Ga3Li [Pm-3m, #221]
functional: PET-OMat-S (machine-learned potential)
conventional cell volume: 67.67 Å³
number of atoms in the cell: 4

CuHgAs [P4/nmm, #129]
functional: PET-MAD-S 1.6 (machine-learned potential)
volume of the unit cell: 110.7 Å³
number of formula units Z: 2

Au4Mo [I4/mmm, #139]
functional: PET-MAD-S 1.6 (machine-learned potential)
unit-cell volume: 173.1 Å³
number of formula units Z: 2

Ga6ScY2 [P6/mmm, #191]
functional: TM
remark: doubtful: it relaxed to a cell whose proportions differ from the given one's by over 8%
unit cell volume (9 atoms): 172.2 Å³
volume per atom: 19.13 Å³

antimony(V) oxide (Sb2O5) [Cmcm, #63]
functional: rev-vdW-DF2
unit cell volume: 413.3 Å³
number of atoms in the cell: 28

Au2CdSiTe4 [I-42m]
functional: r²SCANh
unit cell volume: 488.2 Å³
number of atoms in the cell: 16
volume per atom: 30.51 Å³

Rb2O2 [P62]
functional: r2SCAN
cell volume V (Z = 3): 348.0 Å³

BiCuS2 [Amm2, #38]
functional: vdW-DF-C09
unit cell volume: 161.1 Å³
number of atoms in the cell: 8
volume per atom: 20.13 Å³